Calculated properties

interface of In0.5625Ga0.4375As with GaSb, (001) orientation, at the in-plane lattice constant of AlAs0.3125Sb0.6875 / HSE06 with spin–orbit coupling / electron barrier from the first layer into the second 0.893 eV / hole barrier from the first layer into the second -0.603 eV / calculated first layer's gap 0.381 eV / calculated second layer's gap 0.671 eV
Cu3Au-type HfIr3(111) on cubic YIr2(111) / r2SCAN+rVV10 / work of separation 4.75 J/m² / shortest distance across 2.60 Å / contact potential 1.49 eV
BBaBiS4 in C2/m / DFT (PBEsol) / hole mass (harmonic mean over directions) 0.681 m_e
As4HfNi3PdTiZr in Pm / r2SCAN meta-GGA / formation energy -0.80 eV per atom